Computed values

In3S4 (Cmmm, No. 65)
functional: LDA
cell volume V: 307.9 Å³
number of formula units Z: 2
volume per atom: 22.00 Å³

PdZnSrGe2 (I-4m2, No. 119)
functional: BLYP
cell volume V (Z = 2): 219.4 Å³
volume per atom: 21.94 Å³

La4SbTe3 (I4/mmm, No. 139)
functional: r2SCAN+rVV10
cell volume V: 543.8 Å³
number of atoms in the cell: 16

FeCuNa2O4 (P2/m, No. 10)
functional: HSE06
cell volume V (8 atoms): 82.40 Å³

CrSb3Se4S4 (C2/m, No. 12)
functional: rev-vdW-DF2
cell volume V (Z = 2): 574.3 Å³

ZnBa4 (I4/m, No. 87)
functional: PBEsol
cell volume V: 461.7 Å³
number of atoms in the cell: 10

ScCsF4 (P4/mmm, No. 123)
functional: PBE
cell volume V (Z = 1): 116.8 Å³

Al4Mo2NbTi3 (P1, No. 1)
functional: r2SCAN
cell volume V (10 atoms): 160.2 Å³

CsCu2BiCl6 (R-3)
functional: r2SCAN
cell volume V (hexagonal axes): 998.2 Å³
number of formula units Z: 3
volume per atom: 33.27 Å³

PdW2 (C2/m, No. 12)
functional: r2SCAN
cell volume V (12 atoms): 187.1 Å³

Zr2CN (Pmmn, No. 59)
functional: r2SCAN
cell volume V: 201.0 Å³
number of formula units Z: 4

Sn2SmO3Cl (P4/nmm, No. 129)
functional: r2SCAN+rVV10
cell volume V (Z = 2): 243.7 Å³